DFT results

Crystal; Space group; Case; Method; Remark; Energy relative to the P3m1 order with 40% unlike pairs [meV/atom]
NbMoSi2C4; P3m1; P3m1 order with 10% unlike pairs; mBEEF; doubtful: it includes the strain energy of another functional's geometry; -108.2